Simulation summary

According to PET-OMAD-S (machine-learned potential), Ir2GeSi (Pmn2_1) has a unit cell volume of 117.5 Å³ and a number of atoms in the cell of 8.
According to r2SCAN meta-GGA, Zr3Ir3PbBi2 (Imm2) has a unit cell volume of 401.8 Å³, a number of atoms in the cell of 18 and a volume per atom of 22.32 Å³.
At the PET-OMat-S (machine-learned potential) level, Mn6GaPdN2 (Fm-3m) shows a unit cell volume (40 atoms) of 483.6 Å³ and a volume per atom of 12.09 Å³.
At the r2SCAN meta-GGA level, CaCu (Cmcm) shows a unit cell volume (Z = 4) of 188.7 Å³ and a volume per atom of 23.59 Å³.
At the PET-OMat-S (machine-learned potential) level, SnCSi4 (Cm) shows a unit cell volume of 474.7 Å³ and a number of formula units Z of 4.
At the GFN1-xTB (tight binding) level, cubic aluminum phosphide shows a unit cell volume (Z = 4) of 172.0 Å³.
At the DFT (PBE) level, YPt2In (P63/mmc) shows a unit cell volume (Z = 2) of 164.8 Å³.
At the r2SCAN meta-GGA level, AuGaSiO5 (P2_1/m) shows a unit cell volume of 194.6 Å³ and a number of atoms in the cell of 16.
According to r2SCAN+rVV10, AgMg2InS4 (Cmmm) has a unit cell volume of 299.0 Å³ and a number of atoms in the cell of 16.
According to vdW-DF3-opt2, Ga9As7S2Cl2 (Imm2) has a unit cell volume (40 atoms) of 957.2 Å³.
According to r2SCAN meta-GGA, Ti3TaNb2C6 (P2/m) has a unit cell volume (Z = 1) of 128.6 Å³ and a volume per atom of 10.72 Å³.
At the r2SCAN meta-GGA level, MgLaNi4 (F-43m) shows a unit cell volume (Z = 4) of 353.8 Å³ and a volume per atom of 14.74 Å³.
According to DFT (PBEsol), Sc2RuZn2 (I4/mmm) has a unit cell volume (Z = 2) of 165.2 Å³.
At the DFT (PBEsol) level, InGa3As2SbP (Pm) shows a unit cell volume (8 atoms) of 198.6 Å³.
According to r2SCAN+rVV10, AgAlCl4 (I-4) has a unit cell volume of 318.6 Å³ and a number of formula units Z of 2.
At the r2SCAN+U+rVV10 level, Fe3O3(PO4)·3H2O (P1) shows a unit cell volume (Z = 1) of 206.4 Å³.